DFT results

With r2SCAN+rVV10, we obtain for C7H4O2SZn [C2/c, no. 15] an energy above the hull (EAH) of 228 meV per atom, a cohesion energy of 5.25 eV/atom and a density of 2.07 g/cm^3.
Calculations on Ba2Au3In4Sb [P-4m2, no. 115] with r2SCAN yield a free-carrier plasma frequency of 3.15 eV, an rms band velocity at the Fermi level of 5.09 ×10⁵ m/s, a figure of merit ρ0λ of 27.4 ×10⁻¹⁶ Ω m², a lowest free-carrier plasma energy of 1.51 eV, an ωp,max of 3.70 eV and a best-axis ρλ of 20.2 ×10⁻¹⁶ Ω m².